First-principles data

r²SCAN run on Ba₃Ge₄ (No. 65), neutral V_Ge, site 8p at 0.14 0.3 0, Ge-rich finished: formation energy without structural relaxation = 1.77 eV, change in net magnetisation = 0.0 μ_B
r²SCAN run on Ag₂Pd(SO₄)₂ (No. 2) finished: average volume per atom = 14.2 Å³ per atom
r2SCAN+rVV10 run on ScGeSe (No. 129) finished: total magnetic moment per atom = 0.00 Bohr magnetons per atom
r2SCAN+rVV10 run on monoclinic germanium arsenide (No. 12) finished: G-modulus = 25 GPa, tensile modulus = 60 GPa